crystal & symmetry & theory & result \\
\hline
C6H5ClN6 & Pc & r²SCAN+rVV10 & electron occupation of the 3p subshell per chlorine atom 5.1; centre of gravity of the occupied Cl 3p states with respect to the top of the valence band -3.18 eV \\
YFeO$_{3}$ (YFO) & P6$_{3}$cm & r²SCAN+U & electron occupation of the 4d subshell per yttrium atom 1.2; centre of gravity of the occupied Y 4d states with respect to the top of the valence band -3.01 eV; electron occupation of the 3d subshell per iron atom 5.7; centre of gravity of the occupied Fe 3d states with respect to the top of the valence band -5.87 eV; electron occupation of the 2p subshell per oxygen atom 5.1; centre of gravity of the occupied O 2p states with respect to the top of the valence band -2.56 eV \\
niobium cobalt arsenide (NbCoAs) & Pnma & r2SCAN & electron occupation of the 4d subshell per niobium atom 4.4; occupied Nb 4d band center relative to the Fermi level -3.06 eV; electron occupation of the 3d subshell per cobalt atom 7.9; occupied Co 3d band center relative to the Fermi level -2.19 eV; electron occupation of the 4s subshell per arsenic atom 1.4; occupied As 4s band center relative to the Fermi level -13.08 eV \\
lanthanum bismuth selenide (LaBiSe$_{3}$) & P2$_{1}$/m & r²SCAN+rVV10 & electron occupation of the 4p subshell per selenium atom 4.6; centre of gravity of the occupied Se 4p states with respect to the top of the valence band -2.17 eV \\
calcium iron rhodium germanide (CaFeRhGe$_{2}$) & I-4m2 & r2SCAN & electron occupation of the 3d subshell per iron atom 6.7; occupied Fe 3d band center relative to the Fermi level -2.83 eV; electron occupation of the 4d subshell per rhodium atom 8.5; occupied Rh 4d band center relative to the Fermi level -2.92 eV; electron occupation of the 4s subshell per germanium atom 1.5; occupied Ge 4s band center relative to the Fermi level -9.22 eV \\
CoTeI & Pmmn & r²SCAN+rVV10 & electron occupation of the 5p subshell per iodine atom 5.2; occupied I 5p band center relative to the Fermi level -2.79 eV \\
ScMgGaSn intermetallic & Pmmm & r2SCAN & electron occupation of the 3d subshell per scandium atom 2.1; occupied Sc 3d band center relative to the Fermi level -1.94 eV; electron occupation of the 4s subshell per gallium atom 1.4; occupied Ga 4s band center relative to the Fermi level -6.27 eV; electron occupation of the 4p subshell per gallium atom 2.5; occupied Ga 4p band center relative to the Fermi level -3.08 eV \\
LaGeBi & Cmcm & r²SCAN+rVV10 & electron occupation of the 4p subshell per germanium atom 2.7; occupied Ge 4p band center relative to the Fermi level -2.22 eV; electron occupation of the 6s subshell per bismuth atom 1.7; occupied Bi 6s band center relative to the Fermi level -10.83 eV; electron occupation of the 6p subshell per bismuth atom 3.2; occupied Bi 6p band center relative to the Fermi level -2.60 eV \\
HfPtCuAl intermetallic & F-43m & r2SCAN & electron occupation of the 5d subshell per hafnium atom 3.2; occupied Hf 5d band center relative to the Fermi level -3.14 eV; electron occupation of the 5d subshell per platinum atom 8.9; occupied Pt 5d band center relative to the Fermi level -4.32 eV; electron occupation of the 3d subshell per copper atom 9.7; occupied Cu 3d band center relative to the Fermi level -3.37 eV \\
barium titanium copper arsenide (BaTiCuAs$_{2}$) & I-4m2 & r2SCAN & electron occupation of the 4s subshell per arsenic atom 1.7; occupied As 4s band center relative to the Fermi level -11.55 eV; electron occupation of the 4p subshell per arsenic atom 4.3; occupied As 4p band center relative to the Fermi level -3.52 eV \\
Ni3Cu2Ge & Cmmm & r2SCAN & electron occupation of the 3d subshell per nickel atom 8.9; occupied Ni 3d band center relative to the Fermi level -1.83 eV; electron occupation of the 3d subshell per copper atom 9.7; occupied Cu 3d band center relative to the Fermi level -3.07 eV; electron occupation of the 4s subshell per germanium atom 1.5; occupied Ge 4s band center relative to the Fermi level -9.79 eV \\
Ni$_{14}$RhGa intermetallic & Amm2 & r2SCAN & electron occupation of the 4p subshell per gallium atom 2.6; occupied Ga 4p band center relative to the Fermi level -4.50 eV \\
ScTe (scandium monotelluride) & P-6m2 & r²SCAN+rVV10 & electron occupation of the 3d subshell per scandium atom 2.0; occupied Sc 3d band center relative to the Fermi level -2.37 eV; electron occupation of the 5s subshell per tellurium atom 1.7; occupied Te 5s band center relative to the Fermi level -12.27 eV; electron occupation of the 5p subshell per tellurium atom 4.6; occupied Te 5p band center relative to the Fermi level -3.92 eV \\
La6Sn3N2 & I4/mmm & r2SCAN & electron occupation of the 5d subshell per lanthanum atom 1.7; occupied La 5d band center relative to the Fermi level -1.96 eV; electron occupation of the 4f subshell per lanthanum atom 0.2; occupied La 4f band center relative to the Fermi level -1.66 eV; electron occupation of the 5s subshell per tin atom 1.4; occupied Sn 5s band center relative to the Fermi level -6.63 eV \\
ordered Ti$_{2}$Ga$_{0.5}$Al$_{2.5}$ & P4/m & r2SCAN & electron occupation of the 3d subshell per titanium atom 3.0; occupied Ti 3d band center relative to the Fermi level -1.47 eV; electron occupation of the 4s subshell per gallium atom 1.1; occupied Ga 4s band center relative to the Fermi level -6.56 eV; electron occupation of the 4p subshell per gallium atom 2.2; occupied Ga 4p band center relative to the Fermi level -3.75 eV \\
SrB$_{2}$S$_{4}$ & I4/m & r2SCAN & electron occupation of the 2p subshell per boron atom 2.3; electron occupation of the 3p subshell per sulfur atom 4.6; centre of gravity of the occupied S 3p states with respect to the top of the valence band -2.59 eV \\
YbSb2O4Cl & P4/mmm, #123 & r2SCAN & electron occupation of the 5d subshell per ytterbium atom 1.1; centre of gravity of the occupied Yb 5d states with respect to the top of the valence band -4.46 eV; electron occupation of the 4f subshell per ytterbium atom 13.1; centre of gravity of the occupied Yb 4f states with respect to the top of the valence band -2.07 eV; electron occupation of the 5s subshell per antimony atom 1.6; centre of gravity of the occupied Sb 5s states with respect to the top of the valence band -6.51 eV \\
rubidium chromium titanium selenide (Rb$_{2}$Cr$_{2}$TiSe$_{6}$) & C2/m & r²SCAN+rVV10 & electron occupation of the 4p subshell per selenium atom 4.8; centre of gravity of the occupied Se 4p states with respect to the top of the valence band -2.74 eV \\
ScPdAuAl intermetallic & F-43m & r2SCAN & electron occupation of the 3d subshell per scandium atom 1.9; occupied Sc 3d band center relative to the Fermi level -2.79 eV; electron occupation of the 4d subshell per palladium atom 9.4; occupied Pd 4d band center relative to the Fermi level -3.43 eV; electron occupation of the 5d subshell per gold atom 9.5; occupied Au 5d band center relative to the Fermi level -5.59 eV \\
C$_{10}$H$_{15}$AuClOP & P-1 & r²SCAN+rVV10 & electron occupation of the 5d subshell per gold atom 9.6; centre of gravity of the occupied Au 5d states with respect to the top of the valence band -2.16 eV; electron occupation of the 1s subshell per hydrogen atom 0.6; centre of gravity of the occupied H 1s states with respect to the top of the valence band -4.73 eV; electron occupation of the 2p subshell per carbon atom 3.0; centre of gravity of the occupied C 2p states with respect to the top of the valence band -4.22 eV \\
Ba$_{3}$OTe$_{2}$ & Pnma & r²SCAN+rVV10 & electron occupation of the 5p subshell per tellurium atom 5.3; centre of gravity of the occupied Te 5p states with respect to the top of the valence band -0.99 eV \\
barium magnesium germanide (Ba$_{2}$Mg$_{3}$Ge$_{4}$) & C2/m & r2SCAN & electron occupation of the 5p subshell per barium atom 6.0; occupied Ba 5p band center relative to the Fermi level -14.01 eV; electron occupation of the 4s subshell per germanium atom 1.6; occupied Ge 4s band center relative to the Fermi level -8.65 eV; electron occupation of the 4p subshell per germanium atom 3.8; occupied Ge 4p band center relative to the Fermi level -2.59 eV \\
MgV$_{2}$Pt$_{9}$ intermetallic & P4/mmm & r2SCAN & electron occupation of the 3d subshell per vanadium atom 3.7; occupied V 3d band center relative to the Fermi level -2.35 eV; electron occupation of the 5d subshell per platinum atom 9.0; occupied Pt 5d band center relative to the Fermi level -3.73 eV \\
Li3Pu2TiS6 & C2/m & r2SCAN & electron occupation of the 6d subshell per plutonium atom 2.1; electron occupation of the 5f subshell per plutonium atom 5.3; centre of gravity of the occupied Pu 5f states with respect to the top of the valence band -0.87 eV; electron occupation of the 3d subshell per titanium atom 2.6; centre of gravity of the occupied Ti 3d states with respect to the top of the valence band -2.57 eV; electron occupation of the 3p subshell per sulfur atom 4.8 \\